We ran PBE0 on rock-salt ZrC in Fm-3m and found that its TD is 738 K. When it is measured, the Debye temperature is 587 K (diffraction).
When MgO (magnesium oxide) is calculated with r2SCANh, the TD is 967 K. When it is measured, the Debye temperature is 946 K (periclase, single crystal).